DFT results

We ran r2SCAN+rVV10 on KAsO₂ in Pbcm and found that its energy of formation is -1.7 eV per atom.
When NiGe(BO₃)₂ in R3̄ is calculated with r2SCAN+U, at 300 K with vibrations, the volume at 300 K with vibrations by r2SCAN+U is 8.68 Å³ per atom.
When Li₇Sn in Fm3̄m is calculated with DFT (PBE), the density is 1.86 g/cm³, the cohesive energy is 1.97 eV/atom and the states at Fermi level is 0.39 per eV per atom.
We ran r2SCAN+U on Cs₃Co₃FeO₈ in P2 and found that its calculated band gap is 1.2 eV.
We ran DFT (PBE) on Sr₂HfZrO₆ in I4/m and found that its calculated least direct gap is 3.93 eV.
When BaCu2SnSe4 (Ama2) is measured, the band gap is 1.72 eV (orthorhombic). We ran hybrid DFT (HSE06) on BaCu₂SnSe₄ in Ama2 and found that its calculated band gap is 1.6 eV.
In the lab, NdSb (Fm-3m) shows a formation enthalpy of -58.8 kcal/mol (NaCl type). We ran DFT (r2SCAN) on NdSb in Fm-3m and found that its energy of formation is -1.4 eV per atom.
We ran DFT (PBE) on LaCrMnGe₂ in P4₂/mmc and found that its energy of formation is -0.4 eV per atom.
When BaSr(CO₃)₂ in R3̄c is calculated with DFT (r2SCAN), the volume is 16 Å³ per atom.
We ran DFT-LDA on normal spinel MgAl₂O₄ (ε_biax = -4.5% in the (001) plane) (remark: doubtful) and found that its hole mass (harmonic mean over directions) is 1.809 m_e.
We ran DFT (PBE) on V₃ReB₄ in Pmm2 and found that its energy of formation is -0.7 eV per atom.
When Nb₂GaC MAX phase is calculated with DFT (PBEsol), the energy of formation is -0.6 eV per atom.
We ran DFT (r2SCAN) on Li₂CaSiO₄ in I4̄2m and found that its density is 2.97 g/cm³, its energy above competing phases is -19 meV/atom and its cohesive energy is 5.57 eV/atom.
When NbZrRuC in P-6m2 is calculated with DFT (PBEsol), the lowest optical phonon at the zone centre (negative if imaginary) is 48.59 cm⁻¹.
When CuHS in P-3m1 is calculated with r2SCAN+D4, averaged at 300 K, the mean hole mass is 0.72 mₑ.
When CaY₂Co₂ in R3̄m is calculated with DFT (PBEsol) (remark: the magnetic order is undecided), the largest atomic moment is 0.30 μB, the magnetisation is 0.03 T, the size of the spin polarisation at Fermi level is 42 % and the lead of parallel spins over the best other order is 0.0 meV per magnetic atom.
When NdRuB₂ in Pnma is calculated with DFT (PBE), the volume is 13 Å³ per atom.
When HoBi₂O₄I in P4/mmm is calculated with DFT (r2SCAN), the energy of formation is -2.1 eV per atom.
We ran DFT (r2SCAN) on Zr₂PbB₂ in P6̄m2 and found that its density is 8.78 g/cm³, its energy above competing phases is 15 meV/atom, its cohesive energy is 6.09 eV/atom and its states at Fermi level is 0.22 per eV per atom.
We ran DFT (r2SCAN) on Y₂Re₂O₇ in Fd3̄m and found that its density is 8.17 g/cm³, its energy above competing phases is 60 meV/atom and its cohesive energy is 6.56 eV/atom.
When ordered In₀.₂₅Al₀.₇₅N(112̄0) surface in P3m1 (4.8-Å-thick slab) is calculated with DFT (PBEsol), the surface energy is 2.0 J/m².
When BaNd2PtO5 in P4/mbm is calculated with DFT (r2SCAN), the energy of formation is -2.9 eV per atom.
Experimentally, SrTiO3 (Pm-3m) has an electronic permittivity of 6.1 (from refractive index squared) and a refractive index of 2.2907 (at 1400 nm). Experimentally, SrTiO3 (phase not stated) has a size of the birefringence of 0.001 (single crystal, 99% 18O-substituted, ferroelectric, approximate low-temperature maximum, zero field, rotating analyzer). When cubic SrTiO₃ is calculated with DFT (PBEsol), the mean electronic relative permittivity is 6.357, the long-wavelength refractive index (mean over directions) is 2.521 and the birefringence (extraordinary less ordinary index) is 0.000.
When LiCo2O4 in C2/c is calculated with r2SCAN+U, the energy of formation is -1.4 eV per atom.